Sc$_3$Al$_2$B$_2$ in Cmmm, #65 was studied in r²SCAN, where its states at the Fermi level equals 0.30 per eV per atom.
AlBP2 in R3m (at 4.5 GPa) was studied in r²SCAN, where its computed band gap equals 0.69 eV.
In$_2$TiO$_5$ in Pnma, #62 was studied in r²SCAN, where its specific heat at 300 K equals 0.439 J/(g K).
Within r²SCAN, SrY$_2$Zn$_3$ in P4/mmm, #123 is found to have a shear modulus of 30.3 GPa, a Young's modulus of 75.6 GPa, a Poisson ratio of 0.25, a density of 5.20 g/cm³, a hydrostatic bulk modulus of 49.6 GPa and a universal anisotropy index of 0.31.
BaCdSbF in P4/nmm, #129 was studied in r²SCAN+rVV10, where its energy of formation equals -2.05 eV/atom.
YPSe$_2$S$_2$ in P$\bar{1}$, #2 (calculated at 300 K) was studied in r²SCAN+rVV10, where its lattice thermal conductivity (a) equals 2.9 W/(m K), its lattice thermal conductivity (b) equals 2.4 W/(m K) and its lattice thermal conductivity (c) equals 0.72 W/(m K).
Within r²SCAN+rVV10, ZrSe$_3$ in P2$_1$/m, #11 is found to have an energy of formation of -1.24 eV/atom.
Within r²SCAN, HfGeTe in P4/nmm, #129 is found to have a reflectance (450 nm) of 43 %, a reflectance (550 nm) of 36 %, a reflectance (633 nm) of 33 % and a reflectance (650 nm) of 32 %.